Calculated properties

Within r²SCAN+rVV10, amorphous Nb$_{0.7}$Si$_{0.22}$Ta$_{0.08}$O$_x$ (remark: a learned potential made the glass; the cells have voids) is found to have a phonon entropy S$_{ph}$ (T = 300 K) of 2.21 k_B per atom and a zero-point energy of 78.3 meV per atom.
Within DFT (r2SCAN), PdZn$_5$ (Cmmm) is found to have an energy above the ground-state hull of 33 meV per atom, an E$_{coh}$ of 2.15 eV per atom, a D(E$_F$) of 0.24 per eV per atom, a γ$_{band}$ of 3.36 mJ/(mol K²) and a crystallographic density D$_x$ of 8.64 g/cm^3.
Within r²SCAN+rVV10, Y$_4$In$_3$Te$_8$ (C2/m) is found to have an energy above the ground-state hull of 90 meV per atom, an E$_{coh}$ of 4.17 eV per atom, a D(E$_F$) of 0.47 per eV per atom, a γ$_{band}$ of 16.7 mJ/(mol K²), a crystallographic density D$_x$ of 5.81 g/cm^3 and a heat of formation with spin-orbit effects included of -1.142 eV per atom.
WTiO$_4$ (I4$_1$md) (ε$_{biax}$ = +1.6% in the (001) plane) was studied in PBEsol+DMFT, where its Sommerfeld coefficient γ equals 9.216 mJ/(mol K²).